Task: estimate the TASK result for MgHgO2 [R-3m].
Answer: harmonic mean of the directional hole effective masses 1.351 m0

Task: estimate the r²SCAN+rVV10 result for the Cs2Au2SnS4(011) surface [#70] (Cs termination above S).
Answer: γ_surf 0.22 J/m^2

Q: What does r2SCAN give for YPd2Sn2 [#129]?
A: The Y 4d PDOS at EF (states/eV/Y atom) is 0.82, the Pd 4d PDOS at EF (states/eV/Pd atom) is 0.27, the Sn 5s PDOS at EF (states/eV/Sn atom) is 0.060 and the Sn 5p PDOS at EF (states/eV/Sn atom) is 0.42.

Q: What does HSE06 give for Ba2Br5 [#72]?
A: The DOS within ~0.4 eV of EF is 0.169 states/eV per atom.

Q: What does r²SCAN shifted to the HSE06 gap give for SnS2 [#227]?
A: The refractive index extrapolated to infinite wavelength is 2.57, the clamped-ion dielectric permittivity ε(∞) is 6.60, the refractive index at 589 nm is 2.74, the direct optical absorption onset E_onset at 1 μm⁻¹ is 2.81 eV, the theoretical absorption onset relative to the band gap is 0.73 eV and the direct optical absorption onset E_onset at 10 μm⁻¹ is 3.47 eV.
Measurements on SnS2 (P-3m1) find a refractive index of 2.16 (along c) and an electronic permittivity of 7.6 (in the basal plane, infrared reflectivity).

Q: What does r²SCAN+rVV10 give for Hf0.58Al0.42O1.608N0.121 glass (remark: a learned potential made the glass)?
A: The Cahill-Pohl minimum thermal conductivity at 300 K is 1.0 W/m·K, the Cahill-Pohl lower limit to the thermal conductivity at high T is 1.2 W/m·K, the longitudinal elastic wave speed is 5.37 km s⁻¹ and the shear-wave velocity VS is 2.83 km s⁻¹.

Task: estimate the r2SCAN result for Ni82Si6B6P6 glass (at.%) (remark: a learned potential made the glass).
Answer: density ρ 8.33 g cm⁻³

Q: What does r²SCAN+rVV10 give for Cs4Ag2Te3 [#6]?
A: The total magnetic moment per atom is 0.00 μB per atom.

Task: estimate the r²SCAN+rVV10 result for Ag(HF2)2 [#70].
Answer: average Bader volume per Ag atom 15.5 Å^3, average Bader volume per H atom 0.9 Å^3 and average Bader volume per F atom 14.5 Å^3

Q: What does r²SCAN+rVV10 give for cubic CsCl(110) deposited on orthorhombic AgCuS(010)?
A: The W_sep is 0.150 J/m^2, the shortest film–substrate distance is 3.34 Å and the interface dipole is -0.571 eV.

Task: estimate the r²SCAN+rVV10 result for C10H14CdN4O4 [P-1].
Answer: electric field gradient Vzz at Cd -9.78 ×10²¹ V/m² and asymmetry parameter of the electric field gradient at Cd 0.82

Q: What does r²SCAN+rVV10 give for SrCaAgSb [F-43m]?
A: The ΔE(VB1–VB2) is 2.00 eV.